Simulation summary

Measurements on unstrained ZnGeN2 (Pna21) find a band gap of 3.2 eV. Within PBE0@PBE, ZnGeN2 in R-3m (-1.2% biaxial strain in the (0001) plane) is found to have a calculated Eg^dir of 3.013 eV. rock-salt NaCl in No. 225 (at 4 gigapascals) was studied in PBE+D3(BJ), where its electron effective mass equals 0.38 m_0. Within r2SCAN meta-GGA, PbC6ClF in No. 1 is found to have a formation energy of -0.62 eV atom⁻¹. Within optB86b-vdW, Cd5Se4I2 in P-4m2 is found to have a theoretical density of 5.32 g/cc and a signed distance to the hull of all other phases (positive above) of 7 meV atom⁻¹. CuPSe3 in No. 162 was studied in linear response in PBEsol, where its total EPC strength equals 1.22. Within the free ion's multiplets, SmZn2Ge2 in I4/mmm is found to have a free-ion μ_eff of the f ion at 300 K of 1.6 μB. CaNi2P4 in No. 139 was studied in r2SCAN meta-GGA, where its volume equals 16.3 Å³ per atom. Within r²SCAN+rVV10, Ba3Zr2Se3S4 in I4/mmm is found to have a theoretical density of 4.78 g/cc and a cohesive energy of 5.41 eV atom⁻¹.